Computed values

At the r²SCAN with spin-orbit coupling, by independent particles and with the shift to HSE06's gap, where absorption reaches 1 per μm level, SrHgTi2O6 in P42/nmc (gap: HSE06, wavelength: 589, thickness: 500) shows a photon energy at which absorption reaches 1 per μm with spin-orbit coupling of 3.16 eV.